DFT results

At the r2SCAN+rVV10 with HSE06 band edges level, a H<sub>i</sub> center in Cd<sub>3</sub>ZnTe<sub>4</sub> [P-43m, no. 215] (in the growth that favours it most) shows a formation energy at the VBM for charge state +1 of 1.10 eV and a formation energy at the VBM for charge state -1 of 3.14 eV. At the r2SCAN level, MgHf<sub>2</sub>Ir<sub>2</sub> [P4/mbm, no. 127] shows a L* of 72, a CIE 1976 a* coordinate of 1, a b* value of -3 and a CIELAB chroma C* of 3. According to r2SCAN, Mo<sub>3</sub>Pt<sub>2</sub>N [P4<sub>1</sub>32, no. 213] has a calculated energy band gap of 0.0 eV. At the r2SCAN+rVV10 level, RbLaMgSe3 [Cmcm] shows a hull distance of 49 meV per atom, a cohesive energy per atom of 4.33 eV atom⁻¹ and a density of 4.23 g/cm³. According to r2SCAN+rVV10, a cubic HoHg(110)/cubic ZnS(110) junction (remark: this method failed a lab check: work of separation) has a work of separation (WoS) of 1.83 J m-2. According to r2SCAN+rVV10, the (10-1) surface of Sc5S6 [C2/m] has a workfunction of 3.2 eV. According to r2SCAN, Y<sub>4</sub>Sn<sub>2</sub>C [I4/mmm, no. 139] (remark: metallic, and in good metals electrons carry most of the heat) has a Pugh ratio (K/G) of 1.53, a longitudinal sound velocity v<sub>L</sub> of 4.96 km/s, a transverse acoustic velocity of 2.93 km/s, an average elastic wave velocity v<sub>m</sub> of 3.25 km/s, a Debye temperature (Θ<sub>D</sub>) of 326 K and an amorphous limit of the lattice thermal conductivity of 0.68 W/m-K. At the r2SCAN level, Hf4IrAu [P4/mmm] shows a Hf 5d orbital occupancy per atom of 3.0, a centroid of the occupied Hf 5d PDOS (E<sub>F</sub> = 0) of -2.03 eV, an Ir 5d orbital occupancy per atom of 8.0, a centroid of the occupied Ir 5d PDOS (E<sub>F</sub> = 0) of -3.49 eV, an Au 5d orbital occupancy per atom of 9.5 and a centroid of the occupied Au 5d PDOS (E<sub>F</sub> = 0) of -5.33 eV. According to r2SCAN+rVV10, SrAuSb [I41md] has a shortest Au–Sb distance of 2.67 Å and a shortest Sr–Au distance of 3.49 Å. According to r2SCAN, Ba2As2TeO9 [P-1] has a formation enthalpy of -2.0 eV atom⁻¹. According to r2SCAN+rVV10 with HSE06 band edges, the monoclinic ZnWO<sub>4</sub>(010)/monoclinic Ag<sub>2</sub>SiS<sub>3</sub>(001) heterointerface has a hole barrier from ZnWO<sub>4</sub> into Ag<sub>2</sub>SiS<sub>3</sub> of -2.01 eV and an electron barrier from Ag<sub>2</sub>SiS<sub>3</sub> into ZnWO<sub>4</sub> of -0.165 eV. At the r2SCAN+rVV10 shifted to the HSE06 gap level, Tl<sub>2</sub>ZrCl<sub>5</sub>F [I4mm, no. 107] shows a refractive index n (λ → ∞) of 1.96, an ε<sub>∞</sub> of 3.86, a refractive index at a wavelength of 589 nm of 2.02, an optical birefringence (λ → ∞) of 0.013, a birefringence at 589 nm of 0.016 and an Abbe number of 25. According to HSEsol+SOC, A15 Ti<sub>3</sub>Pt (+2% biaxial strain in the (111) plane, other dimensions held) has a density of states N(E) averaged over approximately E<sub>F</sub> ± 0.2 eV of 0.859 states/eV per atom, a total energy per atom referenced to zero strain of 14.45 meV per atom and a mean in-plane stress σ<sub>∥</sub> (positive = tensile) of 7.151 GPa. According to r2SCAN, ZrCoIn<sub>5</sub> [P4/mmm, no. 123] (remark: metallic, and in good metals electrons carry most of the heat) has a Pugh ratio (K/G) of 2.22, a longitudinal sound velocity v<sub>L</sub> of 4.21 km/s, a transverse acoustic velocity of 2.23 km/s, an average elastic wave velocity v<sub>m</sub> of 2.50 km/s, a Debye temperature (Θ<sub>D</sub>) of 270 K and an amorphous limit of the lattice thermal conductivity of 0.64 W/m-K. According to r2SCAN, BiInO<sub>4</sub> [P2/c, no. 13] has a high-frequency dielectric constant ε<sub>∞</sub> (r2SCAN) of 6.59. At the r2SCAN level, V<sub>4</sub>C<sub>2</sub>PS [P-6m2, no. 187] shows a spontaneous magnetization of 0.021 T and a DOS spin polarization at E<sub>F</sub> of 3 %.